DFT results

tetragonal LaZnSn2 (P4/nmm, No. 129) by r2SCAN => Bader partial charge averaged over La sites 1.39 e, Bader partial charge averaged over Zn sites -0.14 e, Bader partial charge averaged over Sn sites -0.62 e
Pd3Ni3Ge2Si (P-62m) by PBEsol => room-temperature resistivity 17 μΩ-cm
YP5 (P21/m), electrons by r2SCAN+SOC (remark: The undoped crystal's own electrons and holes change the coefficient by 10 μV/K or more up to 10¹⁹ per cm³ at 600 K and up to 10¹⁹ at 900 K, and the second set's often at heavier doping and lower temperature too. Those values hang on the gap, and on giving electrons and holes the same relaxation time. r2SCAN usually makes a gap too narrow. HSE06 gives these bands a gap of 0.70 eV) => 300 K Seebeck coefficient when doped to 1e+18 carriers per cubic centimeter -430 μV/K, 300 K Seebeck coefficient when doped to 1e+19 carriers per cubic centimeter -236 μV/K, 300 K Seebeck coefficient when doped to 1e+20 carriers per cubic centimeter -74 μV/K
tetragonal Ni4BC (P4/mmm, No. 123) by PET-OMat-S (machine-learned potential) => polycrystalline shear modulus in the Voigt-Reuss-Hill approximation 75.42 GPa, E_VRH 205.0 GPa, stiffness matrix element C11 353.3 GPa, stiffness matrix element C12 270.6 GPa, stiffness matrix element C13 102.6 GPa, stiffness matrix element C33 519.9 GPa
tetragonal NaPrCu2F8 (I422, No. 97) by r2SCAN shifted to the HSE06 gap (remark: 4f levels left out) => direct absorption onset at α = 1 μm⁻¹ 5.65 eV, calculated absorption onset energy minus bandgap 0.08 eV, direct absorption onset at α = 10 μm⁻¹ 5.85 eV, direct absorption coefficient at 589 nm 0.00 per μm, ideal solar cell efficiency for a 0.5 μm thick absorber with direct absorption only 0.0 %
SrAu2F8 (I-4) by r2SCAN => c_v at 298 K 0.365 kJ/(kg K)
triclinic Sn2H3CPO3Cl2 (P-1, No. 2) by r2SCAN+rVV10 (remark: without LO-TO splitting) => highest Γ-point phonon frequency 3135 cm⁻¹
orthorhombic LiAl4Sb4Br (Pmn2_1, No. 31) by HSE06 => calculated minimum direct energy gap 1.86 eV
La2O2Te(102) [I4/mmm]/Cu3NbSe4(100) [P-43m] heterojunction by r2SCAN+rVV10 with HSE06 band edges => E_v(film) - E_v(substrate) 1.03 eV, E_c(film) - E_c(substrate) 1.50 eV
tetragonal MgRu2Ga2 (P4/mbm, No. 127) by r2SCAN => electronic DOS at the Fermi energy 0.17 per eV per atom
Pd9AgSb2 (P4/mmm) by r2SCAN => ε_2^inter(0.5 eV) 65, ε_2^inter(0.75 eV) 56, ε_2^inter(1 eV) 65, ε_2^inter(1.25 eV) 58, ε_2^inter(1.5 eV) 42, ε_2^inter(2 eV) 26
rhombohedral BaCu2Ga (R-3m, No. 166) by r2SCAN => max. phonon frequency 240 cm⁻¹, ⟨ω_ph⟩ 121 cm⁻¹, θ_D (from mean phonon frequency) 232 K, maximum phonon gap 6 cm⁻¹, vibrational zero-point energy 22.5 meV per atom, c_v at 298 K 0.288 kJ/(kg K)
Li2S(110) [Fm-3m]/SiSe2(010) [Ibam] by r2SCAN+rVV10 => separation work 0.200 J/m2, shortest interfacial contact distance 3.01 Å, interface dipole potential 0.175 eV
triclinic C18H20N4O8 (P-1, No. 2) by HSE06 => calculated minimum direct energy gap 3.05 eV, bandgap calculated with spin–orbit coupling (SOC) 3.01 eV
orthorhombic RbZnInAs2 (Pnma, No. 62) by HSE06+D3 => enthalpy of formation -0.5 eV/atom
trigonal Cs2Ga6Ge3Te14 (P-3m1, No. 164) by r2SCAN+rVV10 => electron mass m* in the basal (ab) plane 0.18 m_0, electron mass parallel to the c-axis 1.2 m_0
RbRuCl6 (R-3m) by r2SCAN+rVV10 => hull distance 25 meV per atom, atomisation energy per atom 3.08 eV/atom, crystal density 3.14 g/cm3
orthorhombic BaZrO3 (Imma, No. 74), electrons as charge carriers by HSE06+SOC => maximum power factor per unit relaxation time (PF/τ) at 300 K 12 ×10¹⁰ W/(m K² s), maximum power factor per unit relaxation time (PF/τ) at 600 K 39 ×10¹⁰ W/(m K² s), maximum power factor per unit relaxation time (PF/τ) at 900 K 75 ×10¹⁰ W/(m K² s)
monoclinic Ca6STeSe4 (C2/m, No. 12) by PBEsol => hole effective mass (harmonic mean over directions) 0.406 m_0
cubic MnN (F-43m, No. 216) by HSE06 => calculated electronic band gap 0.0 eV
rhombohedral CoPtF6 (R-3, No. 148) by r2SCAN => magnetic moment 0.4 Bohr magnetons per atom
monoclinic Y2Cr4Al3C3 (C2/c, No. 15) by r2SCAN => bulk resistivity times mean free path along the axis where the product is largest 58.5 ×10⁻¹⁶ Ω m²
rhombohedral Y3RuO6 (R-3, No. 148) by r2SCAN and HSE06 => static dielectric constant ε_0 15
monoclinic YMg2Au2 (P2_1/m, No. 11) by r2SCAN => ε_2^inter(3 eV) 8.4, ε_2^inter(5 eV) 5.6